First-principles data

Formula  Space group  Theory  Result
rhombohedral cadmium beryllium telluride (Cd3BeTe4)  R3m, rhombohedral  SevenNet-l3i5 (machine-learned potential)  unit cell volume (hexagonal axes) 791.3 Å³; number of formula units Z 3
tetragonal Ni5Pt4Au intermetallic  P4/mmm, tetragonal  DFT (r2SCAN)  unit cell volume 133.0 Å³; number of atoms in the cell 10; volume per atom 13.30 Å³